Computed values

[DFT-r2SCAN] Y2CuSi3 (space group P-6m2): cell volume V = 112.1 Å³, number of atoms in the cell = 6, volume per atom = 18.69 Å³
[SevenNet-l3i5 (machine-learned potential)] trigonal CdCo3O4 (space group No. 156): cell volume V (Z = 1) = 105.7 Å³, volume per atom = 13.21 Å³
[PET-OMat-S (machine-learned potential)] rhombohedral TiCrN2 (space group No. 166): cell volume V (hexagonal axes, Z = 3) = 109.7 Å³, volume per atom = 9.140 Å³
[SevenNet-l3i5 (machine-learned potential)] rhombohedral La2CoNiSe6 (space group No. 148): cell volume V (hexagonal axes) = 644.8 Å³, number of atoms in the cell = 30
[DFT (LDA)] cubic NbC (space group No. 221): cell volume V (Z = 3) = 80.21 Å³
[vdW-DF-cx] orthorhombic PbBr2: cell volume V (12 atoms) = 357.0 Å³
[PBE+D3(BJ)] tetragonal Au2BrF (space group No. 109): cell volume V (Z = 4) = 354.6 Å³
[DFT-r2SCAN] monoclinic NdCu2O4 (space group No. 15): cell volume V (Z = 4) = 324.8 Å³
[r²SCAN+U] rhombohedral NiFe2TcO6 (space group No. 146): cell volume V (hexagonal axes, Z = 3) = 309.6 Å³
[r²SCAN+rVV10] LiCaP (space group Pnma): cell volume V = 225.8 Å³, number of formula units Z = 4
[r²SCAN+rVV10] Sr3Lu2Si3O12 (space group Ia-3d): cell volume V (Z = 8) = 2054 Å³
[DFT-PBEsol] Al3PAs2 (space group Cm): cell volume V = 529.5 Å³, number of atoms in the cell = 24, volume per atom = 22.06 Å³
[r²SCAN+rVV10] Cs2BaCdBr6 (space group P21/c): cell volume V (20 atoms) = 770.4 Å³
[r²SCAN+rVV10] CsAuH3 (space group I4/mmm): cell volume V = 355.2 Å³, number of atoms in the cell = 20, volume per atom = 17.76 Å³
[DFT (LDA)] A15 Mo3Pt: cell volume V = 119.8 Å³, number of formula units Z = 2, volume per atom = 14.97 Å³
[DFT-r2SCAN] triclinic Cs2H3AsSeO8 (space group No. 2): cell volume V = 509.7 Å³, number of atoms in the cell = 30, volume per atom = 16.99 Å³
[DFT-r2SCAN] monoclinic ordered AlTe0.5Se0.5 (space group No. 5): cell volume V (24 atoms) = 544.8 Å³
[DFT-PBE] TmPt2Sn (space group P63/mmc): cell volume V = 161.2 Å³, number of atoms in the cell = 8
[DFT-r2SCAN] hexagonal La7Pd3 (space group No. 186): cell volume V = 616.0 Å³, number of atoms in the cell = 20
[PET-OMat-S (machine-learned potential)] tetragonal SnGeSi2N4 (space group No. 82): cell volume V = 207.5 Å³, number of formula units Z = 2
[DFT-r2SCAN] orthorhombic Zr6MnZn5 (space group No. 71): cell volume V (Z = 2) = 431.5 Å³
[AM05] tetragonal Ag2ZnPbS4 (space group No. 82): cell volume V (Z = 2) = 372.6 Å³
[SevenNet-0 (machine-learned potential)] trigonal Ca2SF2 (space group No. 164): cell volume V = 88.90 Å³, number of atoms in the cell = 5, volume per atom = 17.78 Å³
[HSE06+D3] Ge7Se12Cl4 (space group P-4): cell volume V (23 atoms) = 604.4 Å³
[DFT-r2SCAN] orthorhombic Ag2Sn (space group No. 63): cell volume V = 238.2 Å³, number of formula units Z = 4
[optB88-vdW] hexagonal ScPt2Ga (space group No. 194): cell volume V = 139.4 Å³, number of atoms in the cell = 8
[DFT-r2SCAN] orthorhombic K2FeC4O4 (space group No. 70): cell volume V = 1465 Å³, number of formula units Z = 8
[DFT-PBEsol] orthorhombic RbKAuBr4 (space group No. 47): cell volume V = 244.0 Å³, number of formula units Z = 1, volume per atom = 34.86 Å³
[DFT-PBE] tetragonal LaRhPd2 (space group No. 123): cell volume V = 74.16 Å³, number of atoms in the cell = 4, volume per atom = 18.54 Å³
[DFT-r2SCAN] B2O3 (space group Imm2): cell volume V (10 atoms) = 73.60 Å³, volume per atom = 7.360 Å³
[r²SCAN+D3(BJ)-ATM] rhombohedral Ba3Be3AsP2H3 (space group No. 146): cell volume V (hexagonal axes, 36 atoms) = 631.1 Å³
[r²SCAN+rVV10] rhombohedral In3Se2 (space group No. 166): cell volume V (hexagonal axes, 15 atoms) = 409.6 Å³